Within r2SCAN, C on O's site in amorphous TiO2 (mean over sites, Fermi level at the valence band's top, against graphite and O2 molecules) (remark: the same calculation in HSE06 failed its lab check; a learned potential made the glass) is found to have a formation energy for q = +2 of 1.72 eV, a formation energy for q = +1 of 4.25 eV, a formation energy for q = 0 of 6.64 eV, a formation energy for q = -1 of 9.69 eV and a formation energy for q = -2 of 12.02 eV.